First-principles data

* NiCo₃Sc₂ in R3̄m: r2SCAN states at the Fermi level 0.43 per eV per atom
* Mo₂Sc₅C₇ in Cmmm: r2SCAN mean interband ε2 from 800 to 2500 nm 18
* wurtzite BeS: r2SCAN+D3(BJ) lattice constant a 3.418 Å, lattice constant c 5.637 Å, density 2.391 g/cm³, mean distance to the nearest neighbour 2.098 Å, shortest distance from Be to another atom 2.098 Å [observed: BeS (cubic, F-43m): density 2.36 g/cm³ (298 K)]
* Sc₂CAs in P6₃/mmc: PBEsol density of states within about 0.2 eV of the Fermi level 0.250 states/eV per atom, shear modulus (Hill average) 68.09 GPa, Young's modulus (Hill average) 171.8 GPa, elastic constant C11 195.7 GPa, elastic constant C12 86.14 GPa, elastic constant C13 72.14 GPa
* Al₃NP₂ in P3m1, at 10 GPa: r2SCAN volume 15.6 Å³ per atom
* CoFeZrSc in P4mm: r2SCAN quadrupole coupling size (Co) 23.3 MHz, highest NQR line (Co) 4.99 MHz
* Al₅Pt₂La in Immm: r2SCAN electrons per atom (filled shells, Al 3p) 2.1, band centre from the Fermi level (filled shells, Al 3p) -3.81 eV
* GdMn3V4O12 in R-3: r2SCAN+U energy of formation -2.55 eV per atom
* Hf2CSb in P63/mmc: r2SCAN energy of formation -0.83 eV per atom
* Sr₂CoP₂O₈(100) surface in P2₁/c, a half-occupied layer of Sr₂O₂ termination above PO, from the bulk band edges: HSE06 surface electron affinity 0.83 eV
* Co₁₅Ge₂Si₃ in Immm: r2SCAN largest atomic moment 1.94 μB, magnetisation 1.14 T, size of the spin polarisation at Fermi level 46 %, lead of parallel spins over the best other order 71 meV per magnetic atom
* MgZn2-type Mg₂Ba: r2SCAN rms displacement along one axis at 298 K (Ba) 0.137 Å, rms displacement along one axis at 298 K (Mg) 0.140 Å
* NiCoZr₄P₂ in Pm: r2SCAN (remark: metallic, and in good metals electrons carry most of the heat) bulk over shear modulus 1.73, longitudinal sound speed 6.37 km/s, transverse sound speed 3.64 km/s, mean sound speed 4.05 km/s, Debye temperature 472 K, minimum lattice thermal conductivity 1.2 W/(m K)
* CuPt₂(001) surface in Pnma: r2SCAN work function 5.36 eV
* Pt₂NiLiO₆ in C2/m: r2SCAN+U energy above hull 69 meV/atom, density 7.95 g/cm³, formation energy with spin-orbit coupling -1.028 eV/atom
* TiOBr in Pmmn: r2SCAN+U+rVV10 Curie Weiss temperature -23 K
* Mn₆(PO₄)₄·H₂O in Cc: r2SCAN+U elastic constant (C11) 178 GPa, elastic constant (C12) 70.4 GPa, elastic constant (C13) 70.3 GPa, elastic constant (C22) 164 GPa, elastic constant (C23) 82.5 GPa, elastic constant (C33) 151 GPa
* AlCuRu₂ in P4/mmm: HSE06 calculated band gap 0.00 eV
* RuMn₃Ca₄Si₄ in P4̄m2: r2SCAN states at the Fermi level 0.27 per eV per atom
* Sc₄GeTe₃ in P2/c: r2SCAN with the coupling to phonons Sommerfeld coefficient γ in r2SCAN 11.20 mJ/(mol K²)
* TlHgAs₃O₆ in R3: HSE06 lowest optical phonon at the zone centre (negative if imaginary) 41.49 cm⁻¹
* Au₆AgCu in P4/mmm: r2SCAN reflectance (450 nm) 44 %, reflectance (550 nm) 58 %, reflectance (633 nm) 84 %, reflectance (650 nm) 88 %
* B₂P₂O₇F₂ in P1: r2SCAN electronic permittivity 2.32, lowest optical vibration at Γ 83 cm⁻¹, highest vibration at Γ, with the longitudinal shift 1288 cm⁻¹
* Lu6AlGaN2 in Fm-3m, on the lattice of Sc6AlGaN2: PET-OMat-S (machine-learned potential) lowest optical phonon at the zone centre (negative if imaginary) 40.88 cm⁻¹
* MnU₃Sb₅ in P6₃/mcm: r2SCAN resistivity times mean free path along worst axis 61.1 ×10⁻¹⁶ Ω m², spin polarisation of current -67 %
* ErSeO₃F in P2₁/c, at 300 K: r2SCAN lattice thermal conductivity within one 100 nm grain (a) 2.5 W/(m K), lattice thermal conductivity within one 100 nm grain (b) 2.0 W/(m K), lattice thermal conductivity within one 100 nm grain (c) 2.0 W/(m K)
* Ba2CuGaS4 in P21/m: r2SCAN elastic constant (C46) -1.5 GPa
* In₂V₂N in R3̄m: r2SCAN lowest optical phonon at the zone centre (negative if imaginary) 55.33 cm⁻¹
* B2 CuSc in Pm3̄m: PBE0 energy of formation -0.24 eV per atom
* VCrTlCl₆ in P3̄1c: r2SCAN+U+rVV10 shifted to the HSE06 gap refractive index at 589 nm (across c) 2.02, refractive index at 589 nm (along c) 1.74
* SnPd₈V₂ in C2/m: r2SCAN field gradient Vzz (V) 1.68 ×10²¹ V/m², field gradient's asymmetry (V) 0.60, quadrupole coupling size (V) 2.11 MHz, highest NQR line (V) 0.435 MHz, field gradient Vzz (Sn) -7.44 ×10²¹ V/m², field gradient's asymmetry (Sn) 0.27
* Ni₄VO₈PF₂ in P2₁: r2SCAN+U volume 12.2 Å³ per atom